Computed values

Formula  Space group  System  Method  Remark  Result
NbPd₂Al₃  P4/mmm, #123  -  r2SCAN+SOC  -  N(E) within ~0.2 eV of E_F 0.302 states/eV per atom
SbTe₂  C2/m, #12  -  DFT-HSE06  -  N(E) within ~0.2 eV of E_F 0.374 states/eV per atom
Ir3RhAl4  I4/mmm  (100) surface, 4.2 Å film  DFT-r2SCAN  -  N(E) within ~0.2 eV of E_F 0.648 states/eV per atom
Ag3Ga  Pm-3m  -  DFT-HSE06  doubtful: the k-mesh, or the interpolation on it, may be too coarse  N(E) within ~0.2 eV of E_F 0.267 states/eV per atom; average electron speed at the Fermi level 12.77 10⁵ m/s
L12 TaCo3  Pm-3m  -  rev-vdW-DF2  -  N(E) within ~0.2 eV of E_F 0.960 states/eV per atom; average electron speed at the Fermi level 2.591 10⁵ m/s
TaIr  Cmmm  on the lattice of VIr  DFT-HSE06  -  N(E) within ~0.2 eV of E_F 0.415 states/eV per atom; average electron speed at the Fermi level 4.550 10⁵ m/s
Ce2Ni4InSi3  P-4m2  -  LAK  -  N(E) within ~0.2 eV of E_F 0.885 states/eV per atom
Sr₃ZnO  Pm3̄m, #221  -  DFT-HSE06  -  N(E) within ~0.2 eV of E_F 0.620 states/eV per atom